DFT results

compound, space group, method, result
HfTiSi, P6̄2m, r2SCAN, conventional cell volume 154.0 Å³; number of atoms in the cell 9; volume per atom 17.11 Å³
NiZn₂Al, P6₃/mmc, PBEsol, conventional cell volume 108.0 Å³; number of formula units Z 2
Sr₂TeS, P4/mmm, PET-OMat-S+D3(BJ) (machine-learned potential), unit cell volume 127.8 Å³; number of atoms in the cell 4; volume per atom 31.94 Å³
Nb5Fe, C2/m, HSE06, volume of the conventional unit cell 205.4 Å³; number of formula units Z 2
rhombohedral cesium lead fluoride, -, vdW-DF-cx, unit cell volume (hexagonal axes) 665.1 Å³; number of formula units Z 6; volume per atom 22.17 Å³
K₃MnCl₇, P4/mbm, r2SCAN+U+rVV10, unit cell volume 583.0 Å³; number of formula units Z 2; volume per atom 26.50 Å³
B2 nickel monoaluminide, Pm3̄m, r2SCAN+D4, volume of the unit cell 23.24 Å³; number of formula units Z 1
Ag6Au, R-3m, r2SCAN, "unit cell volume (hexagonal axes, Z = 3) 366.2 Å³; volume per atom 17.44 Å³"
K2Hg3Ge2S8, C2, r2SCAN+rVV10, unit cell volume 767.7 Å³; number of atoms in the cell 30
KRhSe₂, R3m, HSE06, "volume of the unit cell (hexagonal axes, 12 atoms) 274.5 Å³"
Cu₂O (cuprous oxide), Fd3̄m, r2SCAN, conventional cell volume (Z = 8) 587.3 Å³; volume per atom 24.47 Å³
PtAl, I4₁/amd, PBEsol, volume of the unit cell (8 atoms) 115.0 Å³; volume per atom 14.37 Å³
PbGeO3, Cmcm, PBE+D3(BJ), cell volume V (20 atoms) 248.1 Å³
Sr3Te2S, P-3m1, r2SCAN+rVV10, cell volume V (Z = 1) 201.1 Å³
SnTi₂SiO₈, Cmm2, PBEsol, volume of the conventional unit cell 243.0 Å³; number of formula units Z 2; volume per atom 10.13 Å³
Na₂TlPuI₆, R3, r2SCAN+U, "cell volume V (hexagonal axes, 30 atoms) 1280 Å³"
sphalerite zinc selenide, -, MS2, unit cell volume 180.5 Å³; number of atoms in the cell 8; volume per atom 22.57 Å³
Cs2CrSe2, Cmcm, PBE, unit cell volume 746.0 Å³; number of formula units Z 4
YbAsO₄ (ytterbium arsenate), I4₁/amd, r2SCAN, volume of the conventional unit cell (Z = 4) 300.6 Å³
Sr₂SbBr, R3̄m, HSE06, unit cell volume (hexagonal axes) 447.7 Å³; number of atoms in the cell 12
MgCd2HgO4, R3m, vdW-DF3-opt1, volume of the unit cell (hexagonal axes) 366.2 Å³; number of formula units Z 3
Cd4Al6O12Te, I-43m, r2SCAN, cell volume V (Z = 2) 723.6 Å³; volume per atom 15.73 Å³
Cs2SnSe2S, C2/m, r2SCAN+rVV10, volume of the unit cell (24 atoms) 906.5 Å³
Tl₂ZnSnTe₄, I4̄2m, r2SCAN, unit cell volume 524.3 Å³; number of atoms in the cell 16
PbCd₉Be₁₀Te₂₀, I4̄, r2SCAN+rVV10, unit cell volume 2254 Å³; number of atoms in the cell 80
Au₄SnSb, C2/m, HSE06, volume of the conventional unit cell 254.4 Å³; number of formula units Z 2; volume per atom 21.20 Å³
Mg₈RuIn₂, Immm, r2SCAN, volume of the conventional unit cell 465.5 Å³; number of formula units Z 2
MgCu2GeTe3Se, Cm, r2SCAN, unit cell volume 430.3 Å³; number of formula units Z 2
Hf₂RuTe₂, I4/mmm, r2SCAN+rVV10, unit cell volume (10 atoms) 227.5 Å³
hexagonal LiO, P63/mmc, PET-OMat-S (machine-learned potential), volume of the conventional unit cell 66.05 Å³; number of atoms in the cell 8
In₂(CN₂)₃, P3̄1m, r2SCAN, conventional cell volume 303.8 Å³; number of formula units Z 2
CsNa₂As, Fm3̄m, r2SCAN, unit cell volume (16 atoms) 459.8 Å³